{"compound": "low-cristobalite AlPO₄", "method": "PET-OMAD-S (machine-learned potential)", "conventional cell volume (24 atoms) [Å³]": 369.6, "volume per atom [Å³]": 15.40}
{"compound": "PtBr₂F", "space_group": "Immm, #71", "method": "optB86b-vdW", "conventional cell volume (Z = 2) [Å³]": 178.2, "volume per atom [Å³]": 22.28}
{"compound": "CaCd", "space_group": "R3̄m, #166", "method": "LDA", "conventional cell volume (hexagonal axes) [Å³]": 152.1, "number of formula units Z": 3}
{"compound": "LiTaRu₂", "space_group": "Fm3̄m, #225", "method": "MACE-MPA-0 (machine-learned potential)", "conventional cell volume (Z = 4) [Å³]": 230.1}
{"compound": "Ca₂Sn₃Zn", "space_group": "P1, #1", "method": "r²SCAN", "conventional cell volume [Å³]": 156.9, "number of formula units Z": 1, "volume per atom [Å³]": 26.14}
{"compound": "TiNbRu2", "space_group": "Fm-3m", "method": "PBEsol", "conventional cell volume (16 atoms) [Å³]": 236.9}
{"compound": "SrMg₂₄Zn₃Ni₄O₃₂", "space_group": "I4/mmm, #139", "method": "r2SCAN+U", "conventional cell volume [Å³]": 1230, "number of atoms in the cell": 128}
{"compound": "alpha-Si3N4", "space_group": "P31c", "method": "GFN1-xTB (tight binding)", "conventional cell volume [Å³]": 320.0, "number of atoms in the cell": 28}
{"compound": "AcNbO4", "space_group": "P21/c", "method": "r2SCAN+rVV10", "conventional cell volume [Å³]": 375.1, "number of atoms in the cell": 24}
{"compound": "BaSrCaFeO₆", "space_group": "I4̄m2, #119", "method": "PBEsol", "conventional cell volume (Z = 2) [Å³]": 264.4, "volume per atom [Å³]": 13.22}
{"compound": "Ta₂O₅", "space_group": "Pmm2, #25", "method": "LDA", "conventional cell volume (14 atoms) [Å³]": 166.8, "volume per atom [Å³]": 11.91}
{"compound": "TiTaAlC", "space_group": "P6̄m2, #187", "method": "MACE-MPA-0 (machine-learned potential)", "conventional cell volume (16 atoms) [Å³]": 225.6}